DFT results

* Tl2PaI2Cl4 (space group C2/m): r²SCAN+rVV10 site moments (Pa) 0.92 μB
* Na2CaPuBr8 (space group P2/m): r²SCAN+U site moments (Pu) 4.05 μB
* Sr8NiZn2 (space group C2/m): r²SCAN+rVV10 site moments (Ni) -0.06 μB, site moments (Zn) 0.05 μB
* NpU<sub>3</sub>Rb<sub>3</sub>S<sub>8</sub> (space group R-3m, no. 166): r²SCAN+rVV10 site moments (U) 2.38 μB, site moments (Np) 3.58 μB
* Y3Co2B2N3 (space group I4/mmm): DFT (r2SCAN) site moments (Co) 0.12 μB
* V<sub>2</sub>NbSrO<sub>8</sub> (space group P-3m1, no. 164): r²SCAN+U site moments (Nb) 0.21 μB, site moments (V) 0.26 μB
* Co2Ni5Pt2 (space group C2/m): DFT (r2SCAN) site moments (Co) 2.10 μB, site moments (Pt) 0.33 μB
* ZnCo<sub>9</sub>V<sub>2</sub> (space group P4/mmm, no. 123): DFT (r2SCAN) site moments (V) -1.25 μB, site moments (Zn) -0.05 μB